C1 Ca2 Ir2 Si2 [#12]; DFT (r2SCAN); abs. cross section per particle volume (small sphere in water, 400–700 nm) 16 μm²/μm³; abs. cross section per particle volume (small sphere in water, 700–1350 nm) 6.4 μm²/μm³
Fe1 Ir1 Rh1 V1 [#119]; DFT (r2SCAN); abs. cross section per particle volume (small sphere in water, 400–700 nm) 7.5 μm²/μm³; abs. cross section per particle volume (small sphere in water, 700–1350 nm) 2.9 μm²/μm³
Au4 Cu2 Ga1 Sb1 [#166]; DFT (r2SCAN); abs. cross section per particle volume (small sphere in water, 400–700 nm) 15 μm²/μm³; abs. cross section per particle volume (small sphere in water, 700–1350 nm) 3.1 μm²/μm³
Au1 Mg2 Ni1 [#123]; DFT (r2SCAN); abs. cross section per particle volume (small sphere in water, 400–700 nm) 14 μm²/μm³; abs. cross section per particle volume (small sphere in water, 700–1350 nm) 5.1 μm²/μm³
Ni1 Se2 Zr1 [#10]; DFT (r2SCAN); abs. cross section per particle volume (small sphere in water, 400–700 nm) 14 μm²/μm³; abs. cross section per particle volume (small sphere in water, 700–1350 nm) 5.7 μm²/μm³
In3 La2 Sc1 [#123]; DFT (r2SCAN); abs. cross section per particle volume (small sphere in water, 400–700 nm) 18 μm²/μm³; abs. cross section per particle volume (small sphere in water, 700–1350 nm) 4.5 μm²/μm³
Th7Pb [Fm-3m]; DFT (r2SCAN); abs. cross section per particle volume (small sphere in water, 400–700 nm) 9.5 μm²/μm³; abs. cross section per particle volume (small sphere in water, 700–1350 nm) 2.3 μm²/μm³
Ca1 Mo1 P2 Ru1 [#119]; DFT (r2SCAN); abs. cross section per particle volume (small sphere in water, 400–700 nm) 16 μm²/μm³; abs. cross section per particle volume (small sphere in water, 700–1350 nm) 7.2 μm²/μm³
Ca3Pd4Zn4 [Immm]; DFT (r2SCAN); abs. cross section per particle volume (small sphere in water, 400–700 nm) 30 μm²/μm³; abs. cross section per particle volume (small sphere in water, 700–1350 nm) 4.8 μm²/μm³
Sc2 Ta1 [#12]; DFT (r2SCAN); abs. cross section per particle volume (small sphere in water, 400–700 nm) 13 μm²/μm³; abs. cross section per particle volume (small sphere in water, 700–1350 nm) 3.9 μm²/μm³
Ir1 La2 Pt1 Zn1 [#129]; DFT (r2SCAN); abs. cross section per particle volume (small sphere in water, 400–700 nm) 14 μm²/μm³; abs. cross section per particle volume (small sphere in water, 700–1350 nm) 5.1 μm²/μm³
Mn3C [Cmcm]; DFT (r2SCAN); abs. cross section per particle volume (small sphere in water, 400–700 nm) 11 μm²/μm³; abs. cross section per particle volume (small sphere in water, 700–1350 nm) 4.2 μm²/μm³
MnAlCr4S8 [F-43m]; DFT (r2SCAN); abs. cross section per particle volume (small sphere in water, 400–700 nm) 7.3 μm²/μm³; abs. cross section per particle volume (small sphere in water, 700–1350 nm) 2.9 μm²/μm³
Ga3 Ir4 Y2 Zr1 [#115]; DFT (r2SCAN); abs. cross section per particle volume (small sphere in water, 400–700 nm) 13 μm²/μm³; abs. cross section per particle volume (small sphere in water, 700–1350 nm) 5.4 μm²/μm³
Ni1 Rh1 Ru1 Ta1 [#47]; DFT (r2SCAN); abs. cross section per particle volume (small sphere in water, 400–700 nm) 7.6 μm²/μm³; abs. cross section per particle volume (small sphere in water, 700–1350 nm) 3.4 μm²/μm³
Ag1 Ba2 In4 Pd3 [#115]; DFT (r2SCAN); abs. cross section per particle volume (small sphere in water, 400–700 nm) 33 μm²/μm³; abs. cross section per particle volume (small sphere in water, 700–1350 nm) 4.8 μm²/μm³
Y2VRu3 [Cmmm]; DFT (r2SCAN); abs. cross section per particle volume (small sphere in water, 400–700 nm) 11 μm²/μm³; abs. cross section per particle volume (small sphere in water, 700–1350 nm) 3.3 μm²/μm³
Ir1 Ru1 Ti2 [#225]; DFT (r2SCAN); abs. cross section per particle volume (small sphere in water, 400–700 nm) 7.3 μm²/μm³; abs. cross section per particle volume (small sphere in water, 700–1350 nm) 5.1 μm²/μm³
YPt3P [P4mm]; DFT (r2SCAN); abs. cross section per particle volume (small sphere in water, 400–700 nm) 17 μm²/μm³; abs. cross section per particle volume (small sphere in water, 700–1350 nm) 4.5 μm²/μm³
Ca3 Hf2 P6 Sc1 [#12]; DFT (r2SCAN); abs. cross section per particle volume (small sphere in water, 400–700 nm) 19 μm²/μm³; abs. cross section per particle volume (small sphere in water, 700–1350 nm) 5.9 μm²/μm³
Ir1 Rh1 Sn2 Sr1 [#129]; DFT (r2SCAN); abs. cross section per particle volume (small sphere in water, 400–700 nm) 26 μm²/μm³; abs. cross section per particle volume (small sphere in water, 700–1350 nm) 5.3 μm²/μm³
Nb10 Si7 [#162]; DFT (r2SCAN); abs. cross section per particle volume (small sphere in water, 400–700 nm) 13 μm²/μm³; abs. cross section per particle volume (small sphere in water, 700–1350 nm) 4.4 μm²/μm³
Co1 Ge1 Ni2 [#139]; DFT (r2SCAN); abs. cross section per particle volume (small sphere in water, 400–700 nm) 17 μm²/μm³; abs. cross section per particle volume (small sphere in water, 700–1350 nm) 3.7 μm²/μm³
La3AuZn3 [Imm2]; DFT (r2SCAN); abs. cross section per particle volume (small sphere in water, 400–700 nm) 27 μm²/μm³; abs. cross section per particle volume (small sphere in water, 700–1350 nm) 4.2 μm²/μm³
Ga7 La2 Ni1 [#115]; DFT (r2SCAN); abs. cross section per particle volume (small sphere in water, 400–700 nm) 13 μm²/μm³; abs. cross section per particle volume (small sphere in water, 700–1350 nm) 3.8 μm²/μm³
Ga9 Mg2 Sn1 [#123]; DFT (r2SCAN); abs. cross section per particle volume (small sphere in water, 400–700 nm) 2.9 μm²/μm³; abs. cross section per particle volume (small sphere in water, 700–1350 nm) 0.75 μm²/μm³
Ba4 N1 Te2 [#139]; r2SCAN+rVV10; abs. cross section per particle volume (small sphere in water, 400–700 nm) 6.2 μm²/μm³; abs. cross section per particle volume (small sphere in water, 700–1350 nm) 19 μm²/μm³
Bi1 Mg2 Pd8 [#71]; DFT (r2SCAN); abs. cross section per particle volume (small sphere in water, 400–700 nm) 21 μm²/μm³; abs. cross section per particle volume (small sphere in water, 700–1350 nm) 4.8 μm²/μm³
Au1 In1 Zr2 [#123]; DFT (r2SCAN); abs. cross section per particle volume (small sphere in water, 400–700 nm) 17 μm²/μm³; abs. cross section per particle volume (small sphere in water, 700–1350 nm) 6.1 μm²/μm³
Hf1 Rh1 Zr1 [#63]; DFT (r2SCAN); abs. cross section per particle volume (small sphere in water, 400–700 nm) 13 μm²/μm³; abs. cross section per particle volume (small sphere in water, 700–1350 nm) 5.1 μm²/μm³
Ba2Pd4Ga3Si [P-4m2]; DFT (r2SCAN); abs. cross section per particle volume (small sphere in water, 400–700 nm) 32 μm²/μm³; abs. cross section per particle volume (small sphere in water, 700–1350 nm) 4.4 μm²/μm³
Cu1 In4 Pt1 [#123]; DFT (r2SCAN); abs. cross section per particle volume (small sphere in water, 400–700 nm) 14 μm²/μm³; abs. cross section per particle volume (small sphere in water, 700–1350 nm) 3.3 μm²/μm³